r2SCAN+rVV10 run on Ca2MnSe3 [Cmcm] finished: net magnetic moment = 0.00 μB per formula unit
DFT-PBE run on ullmannite-type PdSbSe finished: magnetic moment per formula unit = 0.00 μB
OFR2 run on MnPt [Pmma] finished: magnetic moment = 0.00 μB/formula unit
DFT-r2SCAN run on CaMnB4 [Cmmm] finished: magnetic moment per formula unit = 0.00 μB
DFT-r2SCAN run on schafarzikite-type NiSb2O4 finished: total magnetic moment = 0.00 μB per formula unit
r2SCAN+U run on Sr2Ca2NiO5 [C2/m] finished: magnetic moment = 2.0 μB per formula unit
r2SCAN+rVV10 run on L12-ordered Pt3Co finished: net moment = 3.07 μB/formula unit
vdW-DF2 run on tetragonal FeLuNO [P4/mmm, No. 123] (remark: another spin order may be lower) finished: magnetic moment = 3.88 μB/formula unit
DFT-r2SCAN run on SrGaIrO5 [C2/c] finished: magnetic moment per formula unit = 0.00 μB
GAM run on CrCuSe4 [P2/m] finished: net moment = 0.00 μB/formula unit
DFT-r2SCAN run on cubic Sc2ZnSe4 [Fd-3m, No. 227] finished: net moment = 0.00 μB/formula unit
DFT-HSE06 run on monoclinic SnRuMn2Sc2 [C2/m, No. 12] (remark: another spin order may be lower) finished: magnetic moment = 7.70 μB/formula unit
r2SCAN+rVV10 run on orthorhombic TiCuCsSeS2 [Cmcm, No. 63] finished: net moment = 0.00 μB/formula unit
WC run on tetragonal AuRh6Cr [P4/mmm, No. 123] finished: magnetic moment per formula unit = 0.33 μB
DFT-PBE run on perovskite KVF3 [Pm-3m] (remark: not the ground state) finished: net magnetic moment = 3.0 μB/formula unit
DFT-r2SCAN run on orthorhombic Cd3Cs2Te4 [Ibam, No. 72] finished: magnetic moment = 0.00 μB per formula unit
DFT-r2SCAN run on A-type Dy2O3 (remark: 4f moments left out) finished: net moment = 0.00 μB per formula unit
r2SCAN+rVV10 run on rhombohedral Al2MgTe4 [R-3m, No. 166] finished: net moment = 0.00 μB/formula unit
rev-vdW-DF2 run on orthorhombic BaRaH4 [Pmc21, No. 26] finished: total magnetic moment = 0.00 μB per formula unit
AM05+SOC run on cubic NdTe [Fm-3m, No. 225] (remark: other calculations of this phase find no net moment) finished: net magnetic moment per formula unit = 3.75 μB
DFT-PBEsol run on H6MnO3F3 [R3m] (remark: another spin order may be lower) finished: total magnetic moment = 4.00 μB per formula unit
DFT-r2SCAN run on monoclinic AgYB4S8 [C2, No. 5] finished: net moment = 0.00 μB per formula unit
DFT-HSE06 run on rhombohedral Al6C3N2 [R-3m, No. 166] finished: total magnetic moment per formula unit = 0.00 μB
vdW-DF2 run on orthorhombic PdNi4 [Immm, No. 71] finished: magnetic moment = 2.87 μB/formula unit